DFT results

1. strontium nickel oxide SrNiO₂ in Cmcm: PBE net magnetic moment 0.49 μB per formula unit
2. Rb₄PdC₁₆Cl₆ in Cm: r²SCAN total magnetic moment per formula unit 0.00 μB
3. Ni3Fe in I4/mmm: OFR2 total spin moment 4.67 μB per formula unit
4. RhPtCu₂ intermetallic in C2/m: r²SCAN magnetic moment 0.00 μB per formula unit
5. CsFe4O5F in C2/m: PBE+U total magnetic moment per formula unit 0.00 μ_B
6. CrMn2As2 in C2/m: r²SCAN magnetic moment per formula unit 0.00 μB
7. pyrochlore samarium dititanate: PBEsol (remark: 4f moments left out) magnetic moment per formula unit 0.00 μB
8. Gd₃Ni₃AlGa₂ intermetallic in Amm2: PBEsol (remark: another spin order may be lower) total magnetic moment 21.36 μB per formula unit